{"formula": "CaDyV2O6", "sg": "P1", "xc": "r²SCAN+U", "ΔH_f [eV atom⁻¹]": -3.1}
{"formula": "Zn2AsI", "sg": "R3m", "xc": "PBE+D3(BJ)", "hole eff. mass (directional harmonic avg.) [m_0]": 0.129}